Compound & Space group & Functional & Result \\
\hline
B2 YAu & #221 & PBEsol & unit cell volume 44.62 Å³; number of formula units Z 1 \\
W$_{4}$MnFeB$_{4}$ & #83 & SevenNet-l3i5 (machine-learned potential) & volume of the conventional unit cell 106.4 Å³; number of atoms in the cell 10; volume per atom 10.64 Å³ \\
Ga$_{3}$AlN$_{4}$ & #186 & HSE06 & unit cell volume (16 atoms) 177.9 Å³ \\
RbNa$_{2}$Hg$_{2}$Br$_{7}$ & #44 & r2SCAN+rVV10 & volume of the conventional unit cell 737.5 Å³; number of formula units Z 2 \\